DFT results

the potassium bismuth oxide K<sub>3</sub>BiO<sub>4</sub> in P-1 was studied in r²SCAN, where its mean on-site interatomic force constant (IFC) for K equals 44 N/m, its mean on-site interatomic force constant (IFC) for Bi equals 483 N/m and its mean on-site interatomic force constant (IFC) for O equals 139 N/m.
Pb<sub>3</sub>CdSTe<sub>3</sub> in R3m was studied in r²SCAN, where its calculated VBM–CBM gap equals 0.76 eV.
Te on S's site in Cu2ZnGeTe3S in Cm (in the growth that favours it most) was studied in r2SCAN+rVV10 with HSE06 band edges (remark: Its formation energy is below zero at every Fermi level, so either the crystal takes up this defect in bulk, or a competing phase that would limit it isn't listed), where its formation energy E<sub>f</sub> of the defect with charge 0 for a Fermi level at the top of the valence band equals -0.22 eV.
Within r²SCAN, the lanthanum silver silicide LaAgSi<sub>2</sub> in Cmcm is found to have an interband imaginary permittivity ε″ at 3 eV of 16 and an interband imaginary permittivity ε″ at 5 eV of 7.6.
the barium copper fluoride BaCuF<sub>5</sub> in Imma was studied in r²SCAN, where its m*<sub>h</sub>,a equals 9.2 m₀, its hole effective mass along [001] equals 9.7 m₀ and its hole mass along the b-axis equals 25 m₀.
Within GGA-PBEsol, Rb2IrBr5 in P4/mmm is found to have a density of states within about 0.2 eV of the Fermi energy of 0.766 states/eV per atom.
Within SCAN, Sc2GeTe4 in R-3m is found to have a density of states within about 0.2 eV of the Fermi energy of 0.792 states/eV per atom.
Within r2SCAN shifted to the HSE06 gap, MgSO<sub>3</sub> in P2<sub>1</sub>/c is found to have a n<sub>∞</sub> of 1.70, a high-frequency dielectric constant of 2.88, a refractive index at 589 nm of 1.72, a birefringence in the long-wavelength limit of 0.102, a birefringence Δn at 589 nm of 0.109 and a V<sub>d</sub> of 55.
Within r2SCAN+rVV10, Pd<sub>2</sub>B (101) on FeAs<sub>2</sub> (010) is found to have a minimum distance across the interface d<sub>min</sub> of 2.54 Å and a dipole-induced potential shift at the interface of 0.263 eV.
NdCd (110) on MgSiAs<sub>2</sub> (100) was studied in r2SCAN+rVV10 (remark: this method failed a lab check: work of separation), where its interface separation energy equals 2.03 J m-2.
Within r²SCAN, the lanthanum titanium nitride LaTi<sub>4</sub>N<sub>6</sub> in Cmcm is found to have a volume-normalized absorption cross section of a small nanosphere in water (400–700 nm) of 6.1 μm²/μm³ and a volume-normalized absorption cross section of a small nanosphere in water (700–1350 nm) of 7.1 μm²/μm³.
Within r2SCAN shifted to the HSE06 gap, CeSeF in P4/nmm is found to have an index of refraction at 589 nm for light polarized perpendicular to the c-axis of 2.67 and a refractive index for 589 nm light polarised parallel to the c-axis of 2.34.
Ni2Mn3O8 in Pmn21 was studied in r2SCAN+U+rVV10, where its cell volume per atom equals 9.9 Å^3/atom.
Within r²SCAN, the potassium calcium thorium oxide K<sub>2</sub>CaThO<sub>4</sub> in P2/m is found to have an energy above hull (E<sub>hull</sub>) of 22 meV per atom, an atomisation energy per atom of 5.53 eV/atom, a calculated density of 4.97 g/cm^3 and a formation energy E<sub>f</sub> calculated with spin–orbit coupling (SOC) of -2.892 eV/atom.
Cu<sub>2</sub>SnTe<sub>3</sub> (010) on CoSi (110) was studied in r2SCAN+rVV10, where its interface separation energy equals 1.23 J m-2, its minimum distance across the interface d<sub>min</sub> equals 2.50 Å and its CPD equals -0.51 eV.
Within HSE, Bi<sub>2</sub>ThO<sub>4</sub>Se in P4/mmm is found to have a calculated VBM–CBM gap of 0.74 eV.
Within r2SCAN+rVV10, CsAu<sub>2</sub>AsS<sub>4</sub> in I222 is found to have a conduction-band density-of-states effective mass of 2.4 m₀, a 300 K effective density of conduction-band states N<sub>C</sub> of 9.2e+19 cm^-3, a gap to the next-higher conduction band of 1.21 eV, a m<sub>h</sub>* of 0.80 m₀, a density-of-states mass m<sub>d</sub>* for holes of 0.91 m₀ and a valence-band effective DOS at 300 K of 2.2e+19 cm^-3.
TlFe2S3 in P21/m was studied in r²SCAN, where its bulk/shear modulus ratio equals 1.89, its speed of sound (longitudinal) equals 2.45 km/s, its transverse acoustic velocity equals 1.36 km/s, its Debye velocity equals 1.52 km/s, its T<sub>D</sub> equals 159 K and its amorphous limit of the lattice thermal conductivity equals 0.36 W/m-K.
the strontium zirconium palladium antimonide SrZrPd<sub>2</sub>Sb<sub>2</sub> in P-3m1 was studied in r²SCAN (remark: elastically unstable), where its elastic modulus c<sub>11</sub> equals 136 GPa, its elastic modulus c<sub>12</sub> equals 73.5 GPa, its elastic modulus c<sub>13</sub> equals 41.8 GPa, its elastic modulus c<sub>33</sub> equals 84.3 GPa, its elastic modulus c<sub>44</sub> equals 21.3 GPa and its elastic modulus c<sub>14</sub> equals 26.4 GPa.
Within r²SCAN, the magnesium tungsten silicide Mg<sub>2</sub>W<sub>3</sub>Si<sub>4</sub> in P2<sub>1</sub>/c is found to have a calculated density of 8.56 g/cm^3, an atomisation energy per atom of 5.24 eV/atom and a DOS at the Fermi level of 0.17 per eV per atom.
Within r2SCAN+rVV10, the lanthanum silver selenide LaAg<sub>3</sub>Se<sub>3</sub> in R-3 is found to have an EFG V<sub>zz</sub> (Ag) of -2.51 ×10²¹ V/m², an EFG asymmetry parameter η at the Ag site of 0.76, an EFG V<sub>zz</sub> (La) of 3.19 ×10²¹ V/m², an EFG asymmetry parameter η at the La site of 0.00, a La quadrupolar coupling constant C<sub>Q</sub> (absolute value) of 15.9 MHz and a maximum lanthanum nuclear quadrupole resonance (NQR) frequency of 3.40 MHz.
Within r2SCAN+SOC, holes in the valence band of indium gallium telluride InGaTe<sub>3</sub> in Cc (remark: The undoped crystal's own electrons and holes change the coefficient by 10 μV/K or more up to 10¹⁸ per cm³ at 900 K, and the second set's often at heavier doping and lower temperature too. Those values hang on the gap, and on giving electrons and holes the same relaxation time. r2SCAN usually makes a gap too narrow. HSE06 gives these bands a gap of 1.18 eV) is found to have a largest ratio of power factor to scattering time at 300 K of 4.2 ×10¹⁰ W/(m K² s), a largest ratio of power factor to scattering time at 600 K of 14 ×10¹⁰ W/(m K² s) and a largest ratio of power factor to scattering time at 900 K of 24 ×10¹⁰ W/(m K² s).
Within r²SCAN, Cu<sub>2</sub>InAlSe<sub>3</sub>S in P1 is found to have a calculated density of 5.04 g/cm^3, a formation energy with respect to competing phases of 25 meV per atom and an atomisation energy per atom of 3.73 eV/atom.
Within PET-OMat-S (machine-learned potential), the sodium zinc phosphide Na<sub>4</sub>ZnP<sub>2</sub> in R-3m is found to have an incompressibility of 24 GPa.